DFT results

Q: What does PBEsol give for Pb<sub>3</sub>GeO<sub>8</sub> (P-4m2)?
A: The enthalpy of formation is -0.97 eV per atom.